formula, space group, functional, remark, result
SnCu2BaS3Se, P1, r2SCAN, -, unit cell volume (Z = 1) 198.9 Å³
Mg3VS4, R-3m, r2SCAN+rVV10, -, unit cell volume (hexagonal axes) 2041 Å³; number of atoms in the cell 120
AgBa2SbO6, I4/m, r2SCAN, -, unit cell volume 292.0 Å³; number of formula units Z 2; volume per atom 14.60 Å³
NbYGe, I4/mmm, PBEsol, -, conventional cell volume 245.0 Å³; number of atoms in the cell 12
Na2SiAsP, Ima2, r2SCAN, -, unit cell volume 453.7 Å³; number of formula units Z 4
RuNbN, P4/nmm, GAM, -, cell volume V 72.88 Å³; number of atoms in the cell 6; volume per atom 12.15 Å³
Cs2Hg2UBr6, C2/m, r2SCAN+rVV10, -, unit cell volume (22 atoms) 846.1 Å³
Al, Fm-3m, r2SCAN+rVV10, -, unit cell volume (4 atoms) 63.44 Å³
Ag3Cu2, Immm, SevenNet-l3i5 (machine-learned potential), -, conventional cell volume (10 atoms) 156.3 Å³
Zr2LiN3, R-3m, r2SCAN, -, "unit cell volume (hexagonal axes, 36 atoms) 449.6 Å³"
Zn7NiY2, P-4m2, r2SCAN, -, cell volume V 172.0 Å³; number of atoms in the cell 10
In2AgZr, P4/mmm, TM, -, unit cell volume (4 atoms) 81.19 Å³
AuInPd2, P4/mmm, N12, -, cell volume (Z = 1) 66.55 Å³; volume per atom 16.64 Å³
CuLi, Pm-3m, PBEsol, doubtful, unit cell volume 24.86 Å³; number of formula units Z 1
Sr3Ba3P3I2Cl, Cm, r2SCAN, -, volume of the conventional unit cell (24 atoms) 870.4 Å³
Zn2CdSeTeS, Cm, PET-OMat-S (machine-learned potential), -, unit-cell volume 631.8 Å³; number of formula units Z 4